{"formula": "tetragonal BeAl2Si2O8", "sg": "No. 142", "xc": "r2SCAN", "EST (hole) [eV]": 0.77, "hole polaron level above the VBM [eV]": 2.21}
{"formula": "tetragonal BiAsO4", "sg": "No. 88", "xc": "r2SCAN", "EST (hole) [eV]": 0.18, "hole polaron level above the VBM [eV]": 1.55}